{"compound": "Ga3 In1 O8 Sr2", "space_group": "No. 166", "method": "r²SCAN", "energy of formation [eV per atom]": -2.21}
{"compound": "In1 Ni1 O6 Sr3", "space_group": "No. 15", "method": "r2SCAN+U", "other spins edge below the valence band top [eV]": 0.73, "other spins edge above the conduction band bottom [eV]": 1.57}